Task: estimate the r²SCAN+rVV10 result for ordered Cs1.5Na1.5Bi (R-3m).
Answer: magnetic moment 0.00 μ_B/atom

Task: estimate the r²SCAN+rVV10 result for cesium nonachlorodibismuthate (Cs3Bi2Cl9) (R3m).
Answer: magnetic moment 0.00 μ_B/atom

Q: What does DFT (r2SCAN) give for Li4TiS4 (I-42m)?
A: The magnetic moment is 0.00 μ_B/atom.

Task: estimate the DFT (r2SCAN) result for Ba2MgF6 (Fm-3m).
Answer: magnetic moment 0.00 μ_B/atom

Q: What does DFT (r2SCAN) give for V8Al3B6 (Cmmm)?
A: The magnetic moment is 0.00 μ_B/atom.

Task: estimate the r²SCAN+U result for NiCr2TcO6 (R3).
Answer: magnetic moment 0.00 μ_B/atom

Q: What does rev-vdW-DF2 give for Pt2TeCl4 (Pm)?
A: The magnetic moment is 0.00 μ_B/atom.

Task: estimate the r²SCAN+U result for CoPtF6 (R-3).
Answer: magnetic moment 0.38 μ_B/atom